First-principles data

1. La2Ga3 (space group Cmcm): GGA-PBEsol total magnetic moment per formula unit 0.00 μB
2. Mn2CoAs3 (space group P-3m1): r²SCAN total magnetic moment 8.00 μB per formula unit
3. BaPdO3 (space group P63/mmc): r²SCAN total magnetic moment 0.00 μB/formula unit
4. Fe3Co4Pt (space group I4/mmm): GGA-PBE (remark: another spin order may be lower) total magnetic moment 15.29 μB per formula unit